First-principles data

* C18H24Cl2N4O2 (space group P-1): r2SCAN+rVV10 conduction-band density-of-states effective mass 6.2 mₑ, conduction band effective density of states N_c at 300 K 3.9e+20 per cm³, energy of the next conduction band above the lowest one 0.26 eV, valence-band hole effective mass 8.1 mₑ, m_h* (DOS) 7.9 mₑ, effective density of states for holes at T = 300 K 5.6e+20 per cm³
* C16H23N3O6 (space group P1): r2SCAN+rVV10 conduction-band density-of-states effective mass 5.5 mₑ, conduction band effective density of states N_c at 300 K 3.2e+20 per cm³, energy of the next conduction band above the lowest one 0.99 eV, valence-band hole effective mass 7.7 mₑ, m_h* (DOS) 6.1 mₑ, effective density of states for holes at T = 300 K 3.7e+20 per cm³
* C6H14S2Te (space group P-1): r2SCAN+rVV10 conduction-band density-of-states effective mass 2.2 mₑ, conduction band effective density of states N_c at 300 K 8.1e+19 per cm³, energy of the next conduction band above the lowest one 0.50 eV, valence-band hole effective mass 8.4 mₑ, m_h* (DOS) 7.6 mₑ, effective density of states for holes at T = 300 K 5.3e+20 per cm³
* TlMn3(BO3)4 (space group C2): r2SCAN+U conduction-band density-of-states effective mass 0.63 mₑ, conduction band effective density of states N_c at 300 K 1.3e+19 per cm³, separation between the lowest conduction band and the next one of the same spin 0.45 eV, absolute energy difference between the majority- and minority-spin conduction band edges 0.04 eV, valence-band hole effective mass 2.9 mₑ, m_h* (DOS) 2.7 mₑ
* LiAgZn2F6 (space group C2/c): r2SCAN meta-GGA conduction-band density-of-states effective mass 0.57 mₑ, conduction band effective density of states N_c at 300 K 1.1e+19 per cm³, energy of the next conduction band above the lowest one 2.96 eV, m_h* (DOS) 34 mₑ, effective density of states for holes at T = 300 K 5e+21 per cm³, E(VB) − E(VB−1) 0.00 eV
* Ba2Sm2Fe4O11 (space group Cmmm): r2SCAN+U conduction-band density-of-states effective mass 2.3 mₑ, conduction band effective density of states N_c at 300 K 8.9e+19 per cm³, separation between the lowest conduction band and the next one of the same spin 0.14 eV, valence-band hole effective mass 2.4 mₑ, m_h* (DOS) 5.8 mₑ, effective density of states for holes at T = 300 K 3.5e+20 per cm³
* Ba2ThMoO6 (space group I4/m): r2SCAN+U conduction-band density-of-states effective mass 2.3 mₑ, conduction band effective density of states N_c at 300 K 8.7e+19 per cm³, separation between the lowest conduction band and the next one of the same spin 0.94 eV, valence-band hole effective mass 8.7 mₑ, m_h* (DOS) 17 mₑ, effective density of states for holes at T = 300 K 1.8e+21 per cm³
* BaAgSb (space group I4_1md): r2SCAN+rVV10 conduction-band density-of-states effective mass 0.15 mₑ, conduction band effective density of states N_c at 300 K 1.4e+18 per cm³, energy of the next conduction band above the lowest one 0.86 eV, valence-band hole effective mass 0.56 mₑ, m_h* (DOS) 1.7 mₑ, effective density of states for holes at T = 300 K 5.4e+19 per cm³
* KPdPSe4 (space group I4/mcm): r2SCAN+rVV10 conduction-band density-of-states effective mass 1.1 mₑ, conduction band effective density of states N_c at 300 K 2.9e+19 per cm³, energy of the next conduction band above the lowest one 0.59 eV, valence-band hole effective mass 1.6 mₑ, m_h* (DOS) 1.5 mₑ, effective density of states for holes at T = 300 K 4.7e+19 per cm³
* BaZrS3 (space group Cc): r2SCAN+rVV10 conduction-band density-of-states effective mass 0.33 mₑ, conduction band effective density of states N_c at 300 K 4.7e+18 per cm³, energy of the next conduction band above the lowest one 1.53 eV, valence-band hole effective mass 0.87 mₑ, m_h* (DOS) 2.1 mₑ, effective density of states for holes at T = 300 K 7.7e+19 per cm³
* BaWF5 (space group C2/c): r2SCAN+U conduction-band density-of-states effective mass 0.62 mₑ, conduction band effective density of states N_c at 300 K 1.2e+19 per cm³, separation between the lowest conduction band and the next one of the same spin 0.90 eV, m_h* (DOS) 27 mₑ, effective density of states for holes at T = 300 K 3.4e+21 per cm³, separation of the two highest valence bands in the VBM spin channel 0.23 eV
* Pb2InI5 (space group I4/mcm): r2SCAN+rVV10 conduction-band density-of-states effective mass 1.0 mₑ, conduction band effective density of states N_c at 300 K 2.5e+19 per cm³, energy of the next conduction band above the lowest one 0.44 eV, valence-band hole effective mass 0.85 mₑ, m_h* (DOS) 1.2 mₑ, effective density of states for holes at T = 300 K 3.3e+19 per cm³
* InPuBr4 (space group C2/c): r2SCAN+rVV10 conduction-band density-of-states effective mass 9.4 mₑ, conduction band effective density of states N_c at 300 K 7.2e+20 per cm³, separation between the lowest conduction band and the next one of the same spin 0.00 eV, absolute energy difference between the majority- and minority-spin conduction band edges 1.68 eV, m_h* (DOS) 15 mₑ, effective density of states for holes at T = 300 K 1.4e+21 per cm³
* C4H3N5 (space group P2_1/c): r2SCAN+rVV10 conduction-band density-of-states effective mass 12 mₑ, conduction band effective density of states N_c at 300 K 1.1e+21 per cm³, energy of the next conduction band above the lowest one 0.00 eV, valence-band hole effective mass 15 mₑ, m_h* (DOS) 18 mₑ, effective density of states for holes at T = 300 K 1.9e+21 per cm³
* K2CdZn2S4 (space group C2/m): r2SCAN meta-GGA conduction-band density-of-states effective mass 0.28 mₑ, conduction band effective density of states N_c at 300 K 3.7e+18 per cm³, energy of the next conduction band above the lowest one 0.82 eV, valence-band hole effective mass 1.0 mₑ, m_h* (DOS) 3.1 mₑ, effective density of states for holes at T = 300 K 1.3e+20 per cm³
* RbPuWO6 (space group Imma): r2SCAN meta-GGA conduction-band density-of-states effective mass 6.9 mₑ, conduction band effective density of states N_c at 300 K 4.5e+20 per cm³, separation between the lowest conduction band and the next one of the same spin 0.00 eV, valence-band hole effective mass 6.0 mₑ, m_h* (DOS) 6.5 mₑ, effective density of states for holes at T = 300 K 4.2e+20 per cm³
* K2ScUTe4 (space group P2/m): r2SCAN+rVV10 conduction-band density-of-states effective mass 1.1 mₑ, conduction band effective density of states N_c at 300 K 2.7e+19 per cm³, separation between the lowest conduction band and the next one of the same spin 0.04 eV, valence-band hole effective mass 1.5 mₑ, m_h* (DOS) 4.0 mₑ, effective density of states for holes at T = 300 K 2e+20 per cm³
* PbFeIO6 (space group P312): r2SCAN meta-GGA conduction-band density-of-states effective mass 3.2 mₑ, conduction band effective density of states N_c at 300 K 1.4e+20 per cm³, separation between the lowest conduction band and the next one of the same spin 0.17 eV, valence-band hole effective mass 2.0 mₑ, m_h* (DOS) 2.8 mₑ, effective density of states for holes at T = 300 K 1.1e+20 per cm³
* Sc2Te3 (space group Fddd): r2SCAN+rVV10 conduction-band density-of-states effective mass 1.1 mₑ, conduction band effective density of states N_c at 300 K 2.7e+19 per cm³, energy of the next conduction band above the lowest one 0.00 eV, valence-band hole effective mass 0.32 mₑ, m_h* (DOS) 0.54 mₑ, effective density of states for holes at T = 300 K 1e+19 per cm³
* VPO4 (space group Pnma): r2SCAN+U conduction-band density-of-states effective mass 26 mₑ, conduction band effective density of states N_c at 300 K 3.4e+21 per cm³, separation between the lowest conduction band and the next one of the same spin 0.00 eV, valence-band hole effective mass 41 mₑ, m_h* (DOS) 23 mₑ, effective density of states for holes at T = 300 K 2.9e+21 per cm³
* Cs3BiPa2O9 (space group P-3m1): r2SCAN meta-GGA conduction-band density-of-states effective mass 6.2 mₑ, conduction band effective density of states N_c at 300 K 3.8e+20 per cm³, energy of the next conduction band above the lowest one 1.62 eV, valence-band hole effective mass 1.6 mₑ, m_h* (DOS) 3.2 mₑ, effective density of states for holes at T = 300 K 1.4e+20 per cm³
* Cs2Rb2ZnP2 (space group R-3m): r2SCAN+rVV10 conduction-band density-of-states effective mass 0.31 mₑ, conduction band effective density of states N_c at 300 K 4.3e+18 per cm³, energy of the next conduction band above the lowest one 1.34 eV, valence-band hole effective mass 1.6 mₑ, m_h* (DOS) 3.3 mₑ, effective density of states for holes at T = 300 K 1.5e+20 per cm³
* TiOCl3 (space group P2_1): r2SCAN+rVV10 conduction-band density-of-states effective mass 4.8 mₑ, conduction band effective density of states N_c at 300 K 2.7e+20 per cm³, energy of the next conduction band above the lowest one 0.00 eV, valence-band hole effective mass 19 mₑ, m_h* (DOS) 18 mₑ, effective density of states for holes at T = 300 K 1.9e+21 per cm³
* Rb2KPdO2 (space group Pnnm): r2SCAN+rVV10 conduction-band density-of-states effective mass 18 mₑ, conduction band effective density of states N_c at 300 K 2e+21 per cm³, separation between the lowest conduction band and the next one of the same spin 0.00 eV, valence-band hole effective mass 11 mₑ, m_h* (DOS) 11 mₑ, effective density of states for holes at T = 300 K 9.6e+20 per cm³
* BiMnO3 (space group P21/c): r2SCAN+U conduction-band density-of-states effective mass 1.7 mₑ, conduction band effective density of states N_c at 300 K 5.8e+19 per cm³, separation between the lowest conduction band and the next one of the same spin 0.00 eV, absolute energy difference between the majority- and minority-spin conduction band edges 1.52 eV, valence-band hole effective mass 1.2 mₑ, m_h* (DOS) 1.8 mₑ
* WTeO6 (space group R-3): r2SCAN meta-GGA conduction-band density-of-states effective mass 1.3 mₑ, conduction band effective density of states N_c at 300 K 3.8e+19 per cm³, energy of the next conduction band above the lowest one 1.25 eV, valence-band hole effective mass 3.3 mₑ, m_h* (DOS) 7.6 mₑ, effective density of states for holes at T = 300 K 5.2e+20 per cm³
* Na2W2O7 (space group Cmc2_1): r2SCAN meta-GGA conduction-band density-of-states effective mass 2.1 mₑ, conduction band effective density of states N_c at 300 K 7.9e+19 per cm³, energy of the next conduction band above the lowest one 0.03 eV, valence-band hole effective mass 3.3 mₑ, m_h* (DOS) 8.9 mₑ, effective density of states for holes at T = 300 K 6.7e+20 per cm³
* LaBiO2Br2 (space group P4mm): r2SCAN+rVV10 conduction-band density-of-states effective mass 0.29 mₑ, conduction band effective density of states N_c at 300 K 4e+18 per cm³, energy of the next conduction band above the lowest one 1.52 eV, valence-band hole effective mass 1.7 mₑ, m_h* (DOS) 3.1 mₑ, effective density of states for holes at T = 300 K 1.4e+20 per cm³
* CaB2C6 (space group Fmm2): r2SCAN meta-GGA conduction-band density-of-states effective mass 0.71 mₑ, conduction band effective density of states N_c at 300 K 1.5e+19 per cm³, energy of the next conduction band above the lowest one 0.33 eV, valence-band hole effective mass 0.26 mₑ, m_h* (DOS) 1.3 mₑ, effective density of states for holes at T = 300 K 3.8e+19 per cm³
* NpHfSe4 (space group Imma): r2SCAN+rVV10 conduction-band density-of-states effective mass 8.1 mₑ, conduction band effective density of states N_c at 300 K 5.8e+20 per cm³, separation between the lowest conduction band and the next one of the same spin 0.00 eV, valence-band hole effective mass 2.1 mₑ, m_h* (DOS) 1.9 mₑ, effective density of states for holes at T = 300 K 6.4e+19 per cm³
* C17H21BrO (space group P2_1): r2SCAN+rVV10 conduction-band density-of-states effective mass 2.9 mₑ, conduction band effective density of states N_c at 300 K 1.2e+20 per cm³, energy of the next conduction band above the lowest one 0.18 eV, valence-band hole effective mass 4.4 mₑ, m_h* (DOS) 6.9 mₑ, effective density of states for holes at T = 300 K 4.5e+20 per cm³
* C10H8CaO11Zn (space group P2/c): r2SCAN+rVV10 conduction-band density-of-states effective mass 3.6 mₑ, conduction band effective density of states N_c at 300 K 1.7e+20 per cm³, energy of the next conduction band above the lowest one 0.12 eV, valence-band hole effective mass 7.9 mₑ, m_h* (DOS) 6.1 mₑ, effective density of states for holes at T = 300 K 3.7e+20 per cm³